{"formula": "Ba3GeO", "sg": "P63/m", "xc": "HSEsol", "remark": "without LO-TO splitting", "highest zone-center phonon [cm⁻¹]": 376}
{"formula": "Ni3Ge4", "sg": "C2/m", "xc": "DFT-PBEsol", "remark": "without LO-TO splitting", "highest zone-center phonon [cm⁻¹]": 304}